LaGa6Al in P4/mmm / WC / cell volume V 159.6 Å³ / number of atoms in the cell 8
LaY2B6 in R-3m, No. 166 / GGA-PBEsol / cell volume V (hexagonal axes) 336.3 Å³ / number of atoms in the cell 27
AgScSe2 in Fd-3m / r²SCAN / cell volume V 1406 Å³ / number of atoms in the cell 64
ScMo2O6 in P21 / r²SCAN+U / cell volume V 209.3 Å³ / number of atoms in the cell 18
BHS in I-4, No. 82 / r²SCAN / cell volume V 265.2 Å³ / number of atoms in the cell 24
SrCdSn in P63mc / vdW-DF-cx / cell volume V (Z = 2) 169.5 Å³
Ba2CaF6 in Immm, No. 71 / r²SCAN / cell volume V (18 atoms) 315.9 Å³ / volume per atom 17.55 Å³
NaY3S3TeSe in P-6, No. 174 / GGA-PBEsol / cell volume V (Z = 1) 336.2 Å³
Sc5RuPd4 in P4/mmm / r²SCAN / cell volume V (Z = 1) 175.2 Å³
LiMgAlP2 in Pna2_1, No. 33 / r²SCAN / cell volume V (20 atoms) 376.8 Å³
BaMgPd2Al2 in P-3m1, No. 164 / HSE / cell volume V (Z = 1) 134.1 Å³
NaCu4P2 in P4_2/mnm, No. 136 / r²SCAN / cell volume V 193.2 Å³ / number of formula units Z 2
Ni3O8 in R-3, No. 148 / GGA-PBEsol (remark: not the ground state) / cell volume V (hexagonal axes) 295.3 Å³ / number of formula units Z 3
BaMg3Au in Pm-3m, No. 221 / r²SCAN / cell volume V (5 atoms) 143.3 Å³ / volume per atom 28.66 Å³
Nb2TaIrO8 in Imm2, No. 44 / GGA-PBEsol / cell volume V 274.9 Å³ / number of formula units Z 2
SiSeS in Pccm / rev-vdW-DF2 (remark: doubtful: it relaxed to a cell whose proportions differ from the given one's by over 8%) / cell volume V 310.4 Å³ / number of formula units Z 4 / volume per atom 25.87 Å³
SrPt3P in I4mm / rev-vdW-DF2 / cell volume V 183.5 Å³ / number of formula units Z 2
Zn5Si2O8(O2) in C222_1, No. 20 / r²SCAN / cell volume V (Z = 4) 837.8 Å³
HfZrTi2Cr2Ru2 in P-4m2, No. 115 / GGA-PBEsol / cell volume V 122.0 Å³ / number of atoms in the cell 8
MgIrO4 in P21/c / GGA-PBEsol / cell volume V (12 atoms) 128.9 Å³
zinc-blende AlSb / r²SCAN+rVV10 / cell volume V 234.6 Å³ / number of formula units Z 4
TlAsO3 in P2_1/c, No. 14 / r²SCAN / cell volume V 355.2 Å³ / number of atoms in the cell 20
RuWCN in Pmn2_1, No. 31 / PET-MAD-S 1.6 (machine-learned potential) / cell volume V (Z = 2) 82.95 Å³
RbRuO3 in R-3 / r²SCAN / cell volume V (hexagonal axes) 471.6 Å³ / number of atoms in the cell 30 / volume per atom 15.72 Å³
NbMo5 in Cmmm, No. 65 / optPBE-vdW / cell volume V (12 atoms) 195.0 Å³
HfVNiSi2 in I-4m2 / GGA-PBEsol / cell volume V (10 atoms) 142.6 Å³
rhombohedral Sb in R-3m, No. 166 / OFR2 / cell volume V (hexagonal axes) 180.7 Å³ / number of atoms in the cell 6 / volume per atom 30.11 Å³
ZrAs2O6F2 in P-3m1, No. 164 / HSE06+D3 / cell volume V (Z = 1) 170.4 Å³
CrNiPt2Cd2 in R3m / PET-OMat-S (machine-learned potential) (remark: not the ground state) / cell volume V (hexagonal axes, 18 atoms) 358.7 Å³
Ag2CdGeTe2Se2 in C2 / r²SCAN+rVV10 / cell volume V (16 atoms) 456.6 Å³
Mg2ZnO3 in P-6m2, No. 187 / GGA-PBEsol / cell volume V 135.4 Å³ / number of atoms in the cell 12
YFe2Co2 in I4/mmm, No. 139 / r²SCAN / cell volume V 151.1 Å³ / number of atoms in the cell 10